First-principles data

Ni4ZnGa3 (space group #123)
functional: r²SCAN
interband ε2 averaged over 800–2500 nm: 5.1

(11-20)-oriented Au3Ag3In2 surface (space group #156), 7.4 Å thick layer
functional: WC
remark: doubtful: it includes the strain energy of another functional's geometry
surface energy: 0.94 J/m²

HfCoGe2 (space group #129)
functional: PET-OMat-S (machine-learned potential)
remark: without LO-TO splitting
highest Γ-point phonon frequency: 291 cm⁻¹

Sc2Bi2TeSe (space group #99)
functional: HSE
formation enthalpy: -0.92 eV/atom

RbTl4Br2Cl3 (space group Immm)
functional: r2SCAN with spin–orbit coupling
r2SCAN band gap with spin-orbit coupling: 2.64 eV

C20H36N2O4 (space group #2)
functional: HSE
computed E_gap: 4.78 eV

1L-MoS2/HfTe2
functional: r2SCAN+rVV10
rigid work of separation: 0.264 J/m²
interface distance d: 3.509 angstrom
work function Φ of the contact: 4.888 eV
vacuum level with the sheet relative to that without it: 0.040 eV

Fe2B (101) [I4/mcm]/Co (10-10) [P6_3/mmc]
functional: r2SCAN+rVV10
interface separation energy: 4.81 J/m²
shortest interatomic distance across the interface: 2.02 angstrom
contact potential Vc: -0.598 eV

CuGaSeS (space group #24), point defect V_Se
functional: r2SCAN with HSE06 band edges
charge-state transition level (2+/0) referenced to the VBM: 0.20 eV
charge-state transition level (2+/0) under the CBM: 1.55 eV

Co4Al3Si (space group #123)
functional: r²SCAN
atomic volume: 11.1 Å^3/atom

FePd2Au (space group #123)
functional: rMS-RPBEl
remark: doubtful: it includes the strain energy of another functional's geometry
formation enthalpy: -0.15 eV/atom

Y5Te (space group #123)
functional: r²SCAN
product of resistivity and electron mean free path along the least favourable axis: 40.9 ×10⁻¹⁶ Ω m²

V2MnSi6 (space group #21)
functional: r²SCAN
Mn magnetic moment: 1.18 μB

PtCu2Al6 (space group #71)
functional: r²SCAN
light transmittance τv of a 10 nm layer: 60 %
width of the hyperbolic region: 0.00 eV
interband ε2 averaged over 800–2500 nm: 22

Nb2CP (space group P63/mmc)
functional: r²SCAN
atomic volume: 13.7 Å^3/atom

ordered Ge0.125Si0.875 (space group #215), point defect Pd_i
functional: the study of a defect (r2SCAN, against HSE06's band edges)
formation energy of the defect with the Fermi level at mid-gap, under growth conditions that favour it: 1.85 eV
interstitial formation energy at mid-gap (elemental reference): 0.82 eV

CuAuS4 (space group #11)
functional: r²SCAN
formation enthalpy: -0.10 eV/atom

glassy zirconium yttrium oxynitride (Y/(Zr+Y) = 0.36, N/(N+O) = 0.5)
functional: r2SCAN+rVV10
remark: a learned potential made the glass; this method failed its lab check; its conductivities tend to be low
kAF (T = 300 K): 0.928 W/(m·K)
thermal diffusivity (300 K): 0.411 mm²/s

FrMnF4·2H2O (space group #15)
functional: r2SCAN+U
dNN(O–H): 0.98 angstrom
dNN(H–F): 1.66 angstrom
dNN(Mn–F): 1.86 angstrom
dNN(Fr–F): 3.11 angstrom

Fe4Rh15Ir (space group #123)
functional: r²SCAN
computed E_gap: 0.00 eV

NiAs-type ScTe (space group #194), +1% strain applied along the [1-100] axis
functional: LDA
min. optical phonon freq. at Γ (imag. as negative): 124.1 cm⁻¹

MgZn2N2 (space group #164), point defect Li_Mg
functional: HSE
acceptor ionization energy (0/1−): 0.01 eV
charge-state transition level (0/1−) under the CBM: 1.44 eV

wadsleyite (Mg2SiO4) (space group #74), point defect Pb_Si, 1 in every 8 substituted
functional: r2SCAN+rVV10
remark: doubtful: the cell isn't fully relaxed
substitutional energy: 7.21 eV

Be4HfN4 (space group #164)
functional: r2SCANh
formation enthalpy: -1.16 eV/atom